alpha-Ca$_2$SiO$_3$(OH)$_2$
functional: DFT (r2SCAN)
computed electronic band gap: 5.4 eV

kesterite Cu2ZnSnSe4 [I-4], at 1.5 GPa
functional: hybrid DFT (HSE06)
computed electronic band gap: 0.8 eV
measured: Cu2ZnSnSe4 (tetragonal, I-4) at ambient pressure: band gap = 1.0 eV

Hg2Zn3Se4Te [R3m], (010) surface, 6.3 Å film
functional: HSE03
computed electronic band gap: 1.8 eV

TlCaZrF7 [Cmcm]
functional: DFT (r2SCAN)
computed electronic band gap: 5.9 eV

Zr$_3$Ti$_2$TaN$_6$ (010) surface [C2/m], 14.0 Å film
functional: hybrid DFT (HSE06)
computed electronic band gap: 0.0 eV

Tl$_3$TaO$_4$ [Imm2]
functional: hybrid DFT (HSE06)
computed electronic band gap: 3.3 eV

Zr3Mo [Imm2]
functional: DFT (r2SCAN)
computed electronic band gap: 0.0 eV

PbZn$_5$S$_4$Se$_2$ [P3m1]
functional: PBE0
computed electronic band gap: 1.3 eV

Be$_3$CO [R$\bar{3}$]
functional: hybrid DFT (HSE06)
computed electronic band gap: 3.1 eV

C$_{12}$H$_8$Br$_2$S [Pc]
functional: hybrid DFT (HSE06)
computed electronic band gap: 3.1 eV

MoCr4In [F-43m]
functional: DFT (LDA)
computed electronic band gap: 0.0 eV

ScInPbCl$_6$ [P312], on the lattice of ScInPbBr6
functional: OFR2
computed electronic band gap: 3.5 eV

PuTa$_4$O$_{12}$ [I4/mmm]
functional: hybrid DFT (HSE06)
computed electronic band gap: 2.9 eV

C$_6$H$_6$IP [P2$_1$/m]
functional: HSE03
computed electronic band gap: 3.4 eV

Cs$_2$B$_2$S$_7$ [C2/c]
functional: r2SCAN+rVV10
computed electronic band gap: 3.0 eV

Ba3Ga2O6 [I4/mmm]
functional: TASK
computed electronic band gap: 2.3 eV

CdBeTe$_2$ [I$\bar{4}$2d]
functional: hybrid DFT (HSE06)
computed electronic band gap: 2.7 eV

hcp In
functional: HISS
computed electronic band gap: 0.0 eV
measured: In (I4/mmm): band gap = 0 eV (a metal, no gap)

GdTaC$_2$ [R$\bar{3}$m]
functional: hybrid DFT (HSE06)
computed electronic band gap: 0.0 eV

SiGe [P3m1]
functional: hybrid DFT (HSE06)
computed electronic band gap: 1.1 eV
measured: Si0.5Ge0.5 (alloy, amorphous): optical gap = 1.43 eV (film, hydrogenated a-Si,Ge:H, about 50 at.% Ge, magnetron sputtered, Tauc plot)

InTiPt$_6$ [P4/mmm]
functional: DFT (PBEsol)
computed electronic band gap: 0.0 eV

ordered BeSiAs$_{0.5}$P$_{1.5}$ [C2]
functional: hybrid DFT (HSE06)
computed electronic band gap: 1.7 eV

WCrPd4 [P4/mmm]
functional: WC
remark: not the ground state; doubtful
computed electronic band gap: 0.0 eV

ordered ZnS$_{0.75}$Te$_{0.25}$ [Amm2]
functional: DFT (r2SCAN)
computed electronic band gap: 1.2 eV

Sc3GeS2 [P-3m1], (11-20) surface, 5.6 Å film
functional: HSE12+SOC
computed electronic band gap: 0.0 eV

SrHg$_2$CdF$_8$ [I$\bar{4}$m2]
functional: hybrid DFT (HSE06)
computed electronic band gap: 4.0 eV

Ca$_{10}$Se$_3$F$_{16}$ [Pmm2]
functional: an optimally tuned hybrid with spin-orbit coupling
computed electronic band gap: 3.0 eV

La2Pd2O5 [P42/m], +1.5% shear strain between [001] and [110]
functional: DFT (r2SCAN)
computed electronic band gap: 1.5 eV

Mg$_2$Zn$_7$ [R$\bar{3}$m]
functional: DFT (r2SCAN)
computed electronic band gap: 0.0 eV

CsPuSF2 [Cmcm]
functional: DFT (r2SCAN)
computed electronic band gap: 0.0 eV

BaGa(BO$_3$)F$_2$ [P$\bar{6}$2c]
functional: hybrid DFT (HSE06)
computed electronic band gap: 7.2 eV

Y3BiO6 [R-3]
functional: DFT (r2SCAN)
computed electronic band gap: 3.1 eV